First-principles data

crystal, symmetry, case, functional, remark, result, expt.
CrTiS4, P2/m, -, r²SCAN+rVV10, -, magnetic moment per atom 0.4 μB/atom, -
BaCuAl, P4/nmm, -, r²SCAN+rVV10, -, R(450 nm) 49 %; R(550 nm) 51 %; R(633 nm) 62 %; R(650 nm) 64 %, -
CaMg2Bi2, P-3m1, -, r²SCAN + SOC, "The undoped crystal's own electrons and holes change the coefficient by 10 μV/K or more up to 10¹⁸ per cm³ at 600 K and up to 10¹⁹ at 900 K, and the second set's often at heavier doping and lower temperature too. Those values hang on the gap, and on giving electrons and holes the same relaxation time. r2SCAN usually makes a gap too narrow. HSE06 gives these bands a gap of 0.51 eV", Seebeck coefficient α at 300 K without doping 80 uV/K; Seebeck coefficient α at 600 K without doping -44 uV/K; Seebeck coefficient α at 900 K without doping -62 uV/K, -
In3NAs2, P3m1, "(10-10) in-plane biaxial strain of +2%, no out-of-plane cell relaxation", DFT-PBEsol, -, electronic density of states near the Fermi level (within about 0.2 eV) 0.144 states/eV per atom; energy relative to the unstrained structure 8.828 meV/atom; average in-plane stress (σ_xx + σ_yy)/2 (tensile > 0) 2.874 GPa, -
Hf6InSb, Pm-3, (201) surface, DFT (r2SCAN), -, E_surf 1.7 J/m2, -
Rh3In5GaTe, Fmm2, -, DFT (r2SCAN), -, atomic volume 20 Å³ per atom, -
Mg3PoSe2, Cc, -, r²SCAN+rVV10, -, ΔE_hull 36 meV/atom; cohesion energy 3.41 eV/atom; calculated density 4.18 g/cc; spin-orbit-corrected formation energy per atom -1.152 eV/atom, -
Fr2RbAsF6, Fm-3m, -, DFT (r2SCAN), -, effective mass of electrons 1.70 m_0, -
La3AsS3, P21/m, -, hybrid DFT (HSE06), -, shortest La–neighbor distance in the first coordination shell 2.736 Å; longest La bond length in the first coordination shell 3.168 Å, -
BN, P-6m2, -, r²SCAN+rVV10, -, ΔE_hull 0.0 meV/atom; cohesion energy 6.96 eV/atom; calculated density 2.34 g/cc, BN (hexagonal B12): density = 2.25 g/cm³ (X-ray density); BN (phase not stated): cohesive energy = 6.68 eV per atom (bulk 3D crystal)
CoNi2, Pnma, -, DFT (r2SCAN), -, B_0 223 GPa, -
Ba3Co(CN)3, P63/m, at 300 K, DFT (r2SCAN), -, median v_g of heat-carrying phonons along the direction of lowest κ 1.4 km s⁻¹, -
Na4MoO2N2, P-1, "(2-21) surface, ending in Na (out of Na4MoO2) over N, Na3MoO2 (out of Na4MoO2) and N, from the bulk band edges", hybrid DFT (HSE06), -, surface ionization energy 4.5 eV, -
Na5LiBr6, C2/m, -, r²SCAN+rVV10, -, avg. Bader vol. (Na) 9.3 Å3; avg. Bader vol. (Li) 4.2 Å3; avg. Bader vol. (Br) 41.0 Å3, -
Rb2Cd3O4, C2/c, -, DFT (r2SCAN), -, ΔE_hull 4 meV/atom; cohesion energy 3.04 eV/atom; calculated density 5.61 g/cc, -
La2Ir2Pt2P3 (100), I-4m2, thickness t = 4.1 Å, DFT (r2SCAN), -, E_surf 1.5 J/m2, -